Simulation summary

Compound & Symmetry & Method & Remark & Result \\
\hline
tantalum trioxide (TaO$_{3}$) & Pm$\bar{3}$m & DFT (PBEsol) & - & unit cell volume (Z = 1) 60.42 Å³ \\
ScMnGe & P$\bar{6}$2m & HSE12s & - & unit cell volume (Z = 3) 167.4 Å³; volume per atom 18.60 Å³ \\
K$_{2}$MnAuBr$_{6}$ & I4/m & r²SCAN+U+rVV10 & - & unit cell volume 594.6 Å³; number of formula units Z 2; volume per atom 29.73 Å³ \\
FeCu$_{2}$ & P2$_{1}$/m & EAM (force field) & not the ground state & unit cell volume 71.57 Å³; number of formula units Z 2 \\
PbBrI & R$\bar{3}$m & HSE06+D3 & - & unit cell volume (hexagonal axes) 730.2 Å³; number of formula units Z 6 \\
La$_{3}$Ni$_{3}$Sb$_{4}$ & I$\bar{4}$3d & r2SCAN meta-GGA & - & unit cell volume 932.8 Å³; number of formula units Z 4 \\
Sn$_{7}$Ge$_{9}$ & P3m1 & PET-OMAD-S (machine-learned potential) & - & unit cell volume 445.5 Å³; number of formula units Z 1 \\
MgGd$_{2}$Co$_{6}$Ni$_{3}$ & R3m & PBE+U & - & unit cell volume (hexagonal axes, 36 atoms) 510.8 Å³ \\